r2SCAN with HSE06 band edges predicts that a vacant Si site in γ-O7Si2Y2 has an emission width at 300 K (electron capture at charge -3) of 0.79 eV.
r2SCAN+rVV10 predicts that triclinic C14H26AuF6N10Ni2O4P (P-1, triclinic) has an energy above hull of 212 meV/atom, a cohesive energy of 4.46 eV/atom, a density of 2.18 g/cm³ and a formation energy with spin-orbit coupling of -0.547 eV/atom.